Simulation summary

Q: What does r2SCAN give for C$_3$Hf$_4$O(110) (Cmmm) (top layer half a layer of CO, then 2 Hf)?
A: The outward shift δz of outer C atoms with respect to mid-slab is -0.26 angstrom and the outward shift δz of outer O atoms with respect to mid-slab is -0.34 angstrom.